Calculated properties

ScGe2 (space group Cmcm), +3.6% uniaxial strain along [001] by PET-OMAD-S (machine-learned potential) → min. optical phonon freq. at Γ (imag. as negative) 77.31 cm^-1
orthorhombic SrY2S4 (space group Pnma, no. 62), holes by r2SCAN with spin–orbit coupling → Seebeck coefficient at 900 K and a carrier concentration of 1e+18 cm⁻³ 680 uV/K, Seebeck coefficient at 900 K and a carrier concentration of 1e+19 cm⁻³ 483 uV/K, Seebeck coefficient at 900 K and a carrier concentration of 1e+20 cm⁻³ 289 uV/K, Seebeck coefficient at 900 K and a carrier concentration of 1e+21 cm⁻³ 127 uV/K
alpha-Nb3Br8 by r2SCAN+rVV10 → ΔEf -1.12 eV atom⁻¹
trigonal TlPbPuBr6 (space group P-31c, no. 163) by r2SCAN+rVV10 → Pu spin moment magnitude (with SOC) 4.64 μ_B